DFT results

A neutral Si antisite on the Co site (next to 2 Si and 6 V) in CoSiV (R-3m, No. 166) (relative to the pure elements, supercell of 24 atoms) was studied in MACE-MPA-0+D3(BJ) (machine-learned potential), where its ΔEf equals -0.14 eV. BaGa2Se4 (Cccm, No. 66) was studied in r2SCAN+rVV10, where its Vzz at the Ba nucleus equals 5.35 ×10²¹ V/m², its EFG asymmetry (Ba) equals 0.26, its unsigned quadrupole coupling constant (QCC) of Ba equals 30.5 MHz, its highest Ba NQR frequency equals 15.4 MHz, its Vzz at the Ga nucleus equals -1.76 ×10²¹ V/m² and its EFG asymmetry (Ga) equals 0.30.